Calculated properties

- MgCr<sub>2</sub>Sb<sub>2</sub>(PO<sub>4</sub>)<sub>4</sub> in P-1: r²SCAN+U volume 13.7 Å³/atom
- Mg3SSeTe in Cm: DFT (LDA) volume 26.8 Å³/atom